DFT results

ordered Ba0.5Sr0.5Mg (P4/mmm); PBEsol; unit cell volume: 148.5 Å³; number of atoms in the cell: 4
SnGe (F-43m); GFN1-xTB (tight binding); unit cell volume: 226.3 Å³; number of formula units Z: 4; volume per atom: 28.28 Å³
Al6ZnAgHf4 (C2/m); PBE; unit cell volume (24 atoms): 418.1 Å³; volume per atom: 17.42 Å³
face-centered cubic cobalt; optB86b-vdW; volume of the conventional unit cell (4 atoms): 42.36 Å³
ZnMg3O4 (C2/m); PBEsol; volume of the conventional unit cell: 151.1 Å³; number of formula units Z: 2
Pt4Dy3La2 (P2_1/c); r²SCAN; cell volume V: 437.8 Å³; number of formula units Z: 2
BiInO4 (Cmcm); PBEsol; unit cell volume: 366.4 Å³; number of atoms in the cell: 24; volume per atom: 15.27 Å³
ordered In0.25Al0.75P0.5Sb0.5 (R3m); PET-OMat-S (machine-learned potential); unit cell volume (hexagonal axes, 24 atoms): 641.2 Å³
Zr2TeI2 (R3m); rev-vdW-DF2; unit cell volume (hexagonal axes): 420.2 Å³; number of atoms in the cell: 15; volume per atom: 28.01 Å³
In2Au2Pd3 (C2/m); PBEsol; conventional cell volume (14 atoms): 233.7 Å³
AlTa4C3 (P6_3/mmc); LAK; unit-cell volume: 206.7 Å³; number of formula units Z: 2
brannerite-type magnesium metavanadate; r²SCAN; unit-cell volume: 201.4 Å³; number of formula units Z: 2; volume per atom: 11.19 Å³
C40 tungsten disilicide; PBEsol; unit-cell volume: 119.6 Å³; number of formula units Z: 3
lutetium oxyfluoride (R-3m); r2SCAN+D4; unit cell volume (hexagonal axes): 246.2 Å³; number of formula units Z: 6
Ba2ZrTiS6 (Pmm2); PBE; volume of the conventional unit cell: 244.2 Å³; number of atoms in the cell: 10
Hf4C2AsS (P-6m2); r²SCAN; unit cell volume (Z = 1): 122.1 Å³